DFT results

* Sc2MgB6 [P6/mmm]: WC (remark: doubtful: it includes the strain energy of another functional's geometry) ΔHf -0.69 eV/atom
* PbVO3 [P4/mmm]: GGA-PBEsol ΔHf -1.96 eV/atom
* BiEuSrBaO6 [P-1]: r²SCAN ΔHf -2.46 eV/atom
* Sc2YN3 [P-3m1]: r²SCAN ΔHf -2.05 eV/atom
* Y4Au3Sb [I4/mmm]: LDA ΔHf -0.89 eV/atom
* half-Heusler MgAuSn [F-43m]: LDA ΔHf -0.51 eV/atom
* C18H10F2N2Se4 [P-1]: r2SCAN+D3(BJ) ΔHf -0.07 eV/atom
* InAu2Th [Fm-3m]: r²SCAN ΔHf -0.70 eV/atom
* CdAg2GeTe2Se2 [Fmm2]: r2SCAN+rVV10 ΔHf -0.24 eV/atom
* Sc2USr3P6 [C2/m]: r²SCAN ΔHf -1.39 eV/atom
* Mg4P2ClI [R-3m]: GGA-PBEsol ΔHf -0.94 eV/atom
* SmSeO3Cl [Pnma]: r²SCAN ΔHf -2.20 eV/atom